Calculated properties

compound & symmetry & case & method & remark & E$_{ads}$(O) from HSE06+D4 [eV] \\
\hline
RhAsSe & Pbca & (001) surface & the study of adsorption in HSE06+D4 (starting from r2SCAN+rVV10's structures) & - & 1.95 \\
MgTi$_3$N$_4$(100) & Pm-3m & - & the study of adsorption in HSE06+D4 (starting from r2SCAN's structures) & on one of two sides that nearly tie & -0.05 \\